Calculated properties

* Mg5Sc3 (space group Cmmm): DFT (r2SCAN) near-Fermi-level density of states (DOS, window half-width ≈ 0.4 eV) 0.795 states/eV per atom
* Ti8Ta4CoNi3 (space group I4/mmm): DFT-PBEsol near-Fermi-level density of states (DOS, window half-width ≈ 0.4 eV) 1.027 states/eV per atom, formation energy referenced to the P4/mmm phases of Ti2TaNi and Ti2TaCo -0.820 meV per atom